Computed values

Crystal & Space group & Theory & Remark & Result \\
\hline
TaGdSbO & P4/nmm, #129 & PBEsol+SOC & another spin order may be lower & net magnetic moment 6.90 μB/formula unit \\
tetragonal FeBiO$_{3}$ & - & r²SCAN & - & net magnetic moment 0.00 μB/formula unit \\
Li3Pu2Rh4 & P-3m1 & r²SCAN & - & total spin moment per formula unit 8.98 μB \\
AuAg$_{2}$Ti & I4/mmm, #139 & HSEsol & another spin order may be lower & total magnetic moment 0.86 μB per formula unit \\